compound  space group  system  method  remark  result
Rh(001) on La2SiO5(100) (X1 oxyorthosilicate structure)  -  -  r2SCAN+rVV10  -  film–substrate separation 2.28 Å
monoclinic Rb2CaCeSe4  #10  -  r2SCAN+rVV10  -  electron effective mass along the b axis 12 m0
monoclinic Rb3K2InBr6  #12  -  r2SCAN+rVV10  -  m*_DOS (electrons) 1.4 m0; conduction band effective density of states N_c at room temperature 4.1e+19 per cm³; energy difference between the first and second conduction bands 0.45 eV; effective mass of holes 6.8 m0; hole DOS mass m_dh 9.2 m0; valence-band effective DOS at room temperature 7e+20 per cm³
hexagonal Ba4Ta2O9  #176  zirconium incorporated on the tantalum sublattice, sublattice concentration 1/4  PBEsol  -  computed widest DOS gap near the Fermi level E_F 3.771 eV; computed E_gap (HOMO-LUMO) 0.276 eV
monoclinic Bi2MgRhO6  #14  -  r2SCAN  -  plasma frequency ω_p 1.33 eV; Fermi velocity v_F (rms) 2.00 ×10⁵ m/s; figure of merit ρ_0λ 58.4 ×10⁻¹⁶ Ω m²; ω_p,min 1.00 eV; Drude plasma energy (maximum over directions) 1.59 eV; ρλ along the most favorable axis 41.5 ×10⁻¹⁶ Ω m²
orthorhombic CoGeTe(001) surface  #61  top layer Te, then Co, from the bulk band edges  r2SCAN  -  E_vac − E_CBM 4.73 eV
triclinic C9H7NaO7  #2  -  r2SCAN+rVV10  -  B/G ratio 2.24; longitudinal wave speed c_L 4.77 km/s; transverse sound velocity 2.52 km/s; mean acoustic wave velocity 2.82 km/s; Debye temp. 396 K; minimum lattice thermal conductivity κ_min 1.2 W/mK
cubic PbSn3Te4  #221  -  HSE06  -  computed minimum direct band gap 0.21 eV; bandgap calculated with spin–orbit coupling (SOC) 0.00 eV
tetragonal Ca9La2O9  #139  -  r2SCAN  -  compression modulus 84 GPa
orthorhombic MgCoBO4  #62  oxygen monovacancy, Wyckoff position 4c at (0.05, 0.25, 0.74)  HSE06  further charges may be stable  (0/+1) defect level above the top of the valence band 2.62 eV; (0/+1) defect level below the bottom of the conduction band 1.79 eV
tetragonal Mn2TiSi(100) surface  #139  -  r2SCAN  -  surface energy γ 2.01 J m-2
triclinic CuMoSe4  #2  -  HSE06  -  average volume per atom 20.6 Å3/atom
3R-YCuO2  -  -  r2SCAN+U  -  rigidity modulus 36 GPa; Young's modulus E 100 GPa
tetragonal BaMg2InSn  #129  -  r2SCAN  -  In quadrupolar coupling constant C_Q (absolute value) 267 MHz; highest pure quadrupole resonance frequency of indium 44.4 MHz; EFG V_zz (Sn) 1.80 ×10²¹ V/m²; electric field gradient asymmetry η at the tin nucleus 0.00
monoclinic SrTa2S6  #12  -  r2SCAN+rVV10  -  ΔE_hull 101 meV atom⁻¹; cohesive energy E_c 5.42 eV atom⁻¹; mass density 4.68 g/cm3; ΔE_f with SOC -1.299 eV atom⁻¹
orthorhombic YAgZrS4  #74  -  r2SCAN  -  Fröhlich polaron constant α of conduction electrons 1.10; electron polaron stabilization energy 39 meV; polaron mass for electrons 0.48 m0; Fröhlich coupling constant α for holes 1.31; binding energy of the hole polaron 47 meV; hole polaron effective mass 0.67 m0
monoclinic NpPuO5  #15  -  r2SCAN+U  -  ΔE_hull 66 meV atom⁻¹; mass density 8.27 g/cm3
monoclinic Sm2SCl4  #15  at T = 300 K  r2SCAN  -  κ_ph 1.2 W/mK; k_L (no isotope scattering) 1.2 W/mK; phonon thermal conductivity κ_ph in grains of size 100 nm 0.93 W/mK; lattice thermal diffusivity 0.73 mm²/s; C_V/V 1.60 MJ/(m³ K); anharmonic linewidth/frequency (heat-capacity-weighted, %) 3.7
GdBiO3  Cm  -  r2SCAN  -  compression modulus 61 GPa
monoclinic RuCo2Ni2(100) surface  #12  slab thickness = 3.6 Å  PBEsol  -  nearest-neighbor distance averaged over all atoms 2.376 Å; film thickness measured between the outermost atomic centers 2.661 Å; shortest interatomic distance d_min 2.345 Å
tetragonal FrNaBr2  #129  -  r2SCAN+rVV10 shifted to the HSE06 gap  -  real part of the refractive index at 589 nm with the electric field perpendicular to c 1.69; RI at 589 nm (along c) 1.70
Zr2Cr3Ir  Cmcm  -  r2SCAN  -  saturation magnetic polarisation J_s 0.23 T; spin polarization P at the Fermi energy -10 %
orthorhombic Sn2P  #63  -  r2SCAN  -  real dielectric function ε_1(633 nm) -24; ε_2 at 633 nm 37
monoclinic V2O4F  #9  -  r2SCAN+U  -  maximum local magnetic moment 0.70 μ_B; saturation magnetic polarisation J_s 0.00 T; energy change from FM to the most stable non-FM ordering -4 meV per magnetic atom